Calculated properties

Crystal  Symmetry  Case  Theory  Result
TaIr3Al2  P4/mmm, #123  -  r2SCAN  shear modulus 149 GPa; Young's modulus 377 GPa; Poisson ratio 0.27; density 15.8 g/cm³; hydrostatic bulk modulus 270 GPa; universal anisotropy index 0.08
Zr2NiPt  Amm2, #38  -  r2SCAN  shear modulus 50.0 GPa; Young's modulus 136 GPa; Poisson ratio 0.36; density 10.1 g/cm³; hydrostatic bulk modulus 163 GPa; universal anisotropy index 1.7
beta-mercury(II) sulfide  F-43m, #216  -  HSE06+D3  net moment 0.00 μB/atom
MgSi2B12  Pnma, #62  holes  HSE06 with spin–orbit coupling  highest power factor over relaxation time (300 K) 12 ×10¹⁰ W/(m K² s); highest power factor over relaxation time (600 K) 24 ×10¹⁰ W/(m K² s); highest power factor over relaxation time (900 K) 35 ×10¹⁰ W/(m K² s)
Rb9Mg3H14F  I4/mcm, #140  -  derived from HSE06, and from the study of self-trapping (r2SCAN, with the carrier's self-interaction removed), with any spin-orbit correction  theoretical band gap, with any spin-orbit shift, less the depth of the self-trapped hole's level 0.85 eV
SrZnCl4  I4_1/a, #88  electrons  HSE06 with spin–orbit coupling  highest power factor over relaxation time (with a coefficient of at least 100 microvolt per K, 300 K) 2.6 ×10¹⁰ W/(m K² s); highest power factor over relaxation time (with a coefficient of at least 100 microvolt per K, 600 K) 27 ×10¹⁰ W/(m K² s)
CsCl-type InLa  Pm-3m, #221  -  PBEsol  bulk modulus 54 GPa
Mg6Pd2Zn  P-3m1  -  r2SCAN  wavelength (dip in reflectance) 720 nm; reflectance (dip in reflectance) 70 %